{"compound": "(NH4)2Nd2(CO3)(C2O4)3·2H2O", "space_group": "P-1", "method": "r2SCAN+rVV10", "remark": "4f levels left out", "energy above hull [meV/atom]": 29, "density [g/cm³]": 2.88}
{"compound": "AlGdO3 perovskite", "space_group": "Pnma", "method": "HSE06+D3", "static dielectric constant": 17.6, "experiment": "static permittivity 19.5 (orthorhombic, microwave frequencies)"}